Computed values

MnAl6Ge2 (P-62m, #189), lattice parameters set to MnAl6Si2 values; r²SCAN+rVV10; density of states within about 0.2 eV of the Fermi energy 0.268 states/eV per atom
Sr4Mg3F14 (P-62m), holes; r²SCAN with spin–orbit coupling (remark: The holes are so heavy that they may hop rather than move in bands, which the calculation assumes); max. power factor/τ (T = 300 K) 6.0 ×10¹⁰ W/(m K² s); max. power factor/τ (T = 600 K) 7.0 ×10¹⁰ W/(m K² s); max. power factor/τ (T = 900 K) 6.9 ×10¹⁰ W/(m K² s)
MgNi2H3 (Cmce); HSE06; density of states within about 0.4 eV of the Fermi energy 0.127 states/eV per atom
Mg2TaN3 (Cmc21, #36); r2SCAN; volume 13.2 Å³ per atom
K3Al2As3 (P21/m), interstitial Al; HSE06; E(0/-1) - E_VBM 1.61 eV
K4IrH6 (Im-3m); r2SCAN; Im ε_inter at ħω = 3 eV 0.47; Im ε_inter at ħω = 5 eV 1.4
BaVO3 (Pm-3m, #221); r²SCAN+U (remark: has imaginary modes); most negative phonon frequency -430 cm⁻¹
NdFeO3 perovskite; r²SCAN+U (remark: 4f levels left out); E_above_hull 0.0 meV atom⁻¹; D_calc 6.90 g/cm^3; total mag. moment w/o 4f contribution 0.00 μB per formula unit; vs observed: density 7.007 g/cm³ (perovskite, from unit-cell volume)
YMoN3 (Ama2, #40), CB electrons; r²SCAN with spin–orbit coupling (remark: The undoped crystal's own electrons and holes change the coefficient by 10 μV/K or more up to 10¹⁸ per cm³ at 900 K, and the second set's often at heavier doping and lower temperature too. Those values hang on the gap, and on giving electrons and holes the same relaxation time. r2SCAN usually makes a gap too narrow. HSE06 gives these bands a gap of 1.98 eV); max. power factor/τ (T = 300 K) 7.5 ×10¹⁰ W/(m K² s); max. power factor/τ (T = 600 K) 14 ×10¹⁰ W/(m K² s); max. power factor/τ (T = 900 K) 20 ×10¹⁰ W/(m K² s)
SrIrIn3Ga (Pmma, #51); r2SCAN (remark: metallic, and in good metals electrons carry most of the heat); bulk/shear modulus ratio 1.75; speed of sound (longitudinal) 3.80 km s⁻¹; transverse sound velocity 2.16 km s⁻¹; mean sound velocity vm 2.40 km s⁻¹; Debye temperature θD 252 K; amorphous limit of the lattice thermal conductivity 0.56 W/m-K
YF3 (Cmcm, #63); r2SCAN; linear pressure coefficient of Eg 24.0 meV/GPa; calculated band gap volume deformation potential -2.78 eV; calculated logarithmic volume derivative of the minimum direct bandgap -4.34 eV; bulk modulus under hydrostatic loading 116 GPa
Sc2CoZnC (P4/mmm); r2SCAN; 11 component of the elastic stiffness tensor in Voigt notation 255 GPa; 12 component of the elastic stiffness tensor in Voigt notation 28.1 GPa; 13 component of the elastic stiffness tensor in Voigt notation 50.7 GPa; 33 component of the elastic stiffness tensor in Voigt notation 321 GPa; 44 component of the elastic stiffness tensor in Voigt notation 65.6 GPa; 66 component of the elastic stiffness tensor in Voigt notation 41.4 GPa
Y2NiRh3 (P63/mmc); r²SCAN with spin–orbit coupling; orbital contribution to the Ni magnetic moment with spins oriented along the c axis 0.034 Bohr magnetons; m_orb(Ni) for M ∥ a 0.030 Bohr magnetons
Nb3Ni6Al2 (Im-3m, #229); r2SCAN; mean formation energy of a set of vacancies 1.94 eV
CaY16Zn7S32 (P-43m, #215), (1 1 1) surface; r2SCAN; surface energy σ 0.72 J m⁻²
Rb3Nd2AcS6 (C2/m, #12); r²SCAN+rVV10 shifted to the HSE06 gap (remark: 4f levels left out); direct absorption onset at α = 1 μm⁻¹ 3.62 eV; calculated absorption threshold measured from the band-gap energy 0.28 eV; direct absorption onset at α = 10 μm⁻¹ 3.78 eV; direct-transition absorption coefficient α(589 nm) 0.00 per μm; ideal solar cell efficiency for a 0.5 μm thick absorber with direct absorption only 0.8 %
rhombohedral LaAlO3 (R-3c), F on O's site next to a vacancy of Al; r2SCAN (remark: a level of F_O–v_Al may be missing); E_bind (> 0 is attractive) for (F_O-V_Al) (q = -2) from F_O (q = +1) + V_Al (q = -3) 1.17 eV
Li2SrPaBr8 (P-1); r²SCAN+rVV10; saturation magnetization 0.030 T
rock salt RbF; r2SCAN; net spin moment 0.00 μ_B/atom
Na2ZnGeS4 (I-4, #82); r2SCAN; 11 component of the elastic stiffness tensor in Voigt notation 76.1 GPa; 12 component of the elastic stiffness tensor in Voigt notation 28.3 GPa; 13 component of the elastic stiffness tensor in Voigt notation 32.8 GPa; 33 component of the elastic stiffness tensor in Voigt notation 31.3 GPa; 44 component of the elastic stiffness tensor in Voigt notation 22.9 GPa; 66 component of the elastic stiffness tensor in Voigt notation 2.2 GPa
C8H16N4S2 (C2/c, #15); r²SCAN+rVV10; conduction-band effective mass 9.30 m_0
Sr3AsClBr2 (P4/mmm, #123), neutral chlorine self-interstitial, periodic cell with 28 atoms; PBEsol; calculated largest energy gap near the Fermi level 1.685 eV; calculated energy separation between the highest filled and lowest empty states 0.000 eV
MoSi-terminated Mo3Si(001)–Sr(001) interface; r²SCAN+rVV10; interface separation energy 2.00 J m⁻²; adhesion energy Wad (capped at twice the metal's surface energy) 0.84 J m⁻²; wetting angle 0 deg; interfacial separation 2.43 angstrom
cotunnite-type BaCl2; optB86b-vdW; net spin moment 0.00 μ_B/atom
LaPt4Si12 (Im-3, #204); r2SCAN; optical reflectivity R at 450 nm 44 %; optical reflectivity R at 550 nm 45 %; optical reflectivity R at 633 nm 40 %; optical reflectivity R at 650 nm 42 %
palmierite-type Ba3P2O8; r2SCAN; lowest ω_opt(Γ) (< 0 if imaginary) 66.86 cm⁻¹; average electronic part of the relative permittivity 3.111; isotropically averaged refractive index n(λ → ∞) 1.764; optical birefringence (extraordinary minus ordinary) -0.006; vs observed: refractive index 1.645 (at 589 nm, greatest principal value)
SrPb2Se3 (Immm, #71); r²SCAN+rVV10; b-axis hole mass mh,b 0.18 m_0; a-axis hole mass mh,a 0.40 m_0; effective mass of holes in the c direction 0.51 m_0
NbNiAs2 (Pnma, #62); r2SCAN; optical reflectivity R at 450 nm 44 %; optical reflectivity R at 550 nm 47 %; optical reflectivity R at 633 nm 49 %; optical reflectivity R at 650 nm 49 %
LiLa2NbO6 (R3, #146); HSE06; calculated smallest direct gap 5.384 eV
La2PtGa10 (I4/mmm); r2SCAN; La 5d PDOS per atom integrated over occupied states 2.1; La 5d-band center vs. EF (occupied states) -2.92 eV; La 4f PDOS per atom integrated over occupied states 0.2; La 4f-band center vs. EF (occupied states) -1.45 eV; Pt 5d PDOS per atom integrated over occupied states 8.9; Pt 5d-band center vs. EF (occupied states) -4.25 eV
Y3IrS2 (I4/mmm, #139); r2SCAN; incompressibility 90 GPa
InGa7As8 (F-43m); r2SCAN; 11 component of the elastic stiffness tensor in Voigt notation 111 GPa; 12 component of the elastic stiffness tensor in Voigt notation 49.2 GPa; 44 component of the elastic stiffness tensor in Voigt notation 55.8 GPa